First-principles data

[DFT (r2SCAN)] ordered Mg0.5Cd0.5S [R3m], neutral Cd-site vacancy, Cd-rich: ΔM_net = 0.0 Bohr magnetons
[r2SCAN+rVV10] Mg3TeSe2 [Cc], neutral Mg-site vacancy, site 4a at 0.03 0.41 0.02, Mg-rich: ΔM_net = 0.0 Bohr magnetons
[r2SCAN+U] MnH2CPO6 [C2/m], neutral O-site vacancy, site 8j at 0.21 0.39 0.49, O-rich: ΔM_net = 0.0 Bohr magnetons
[DFT (r2SCAN)] ordered Ge0.75Si0.25O2 [P3221], neutral Si-site vacancy, Si-rich: ΔM_net = 0.0 Bohr magnetons
[r2SCAN+U] α-nickel(II) molybdate, neutral Mo-site vacancy, site 4i at 0.22 0 0.86, Mo-rich: ΔM_net = -2 Bohr magnetons
[DFT (r2SCAN)] lanthanum dicyanamide (LaC6N9) [Cmcm], neutral C-site vacancy, site 16h at 0.14 0.36 0.55, C-rich: ΔM_net = 0.0 Bohr magnetons
[r2SCAN+rVV10] BaPdS2 [Cmcm], neutral Pd vacancy, Pd-rich: ΔM_net = 0.0 Bohr magnetons
[r2SCAN+U] Mg7NiO8 [P4/mmm], neutral Ni-site vacancy, Ni-rich: ΔM_net = 0.0 Bohr magnetons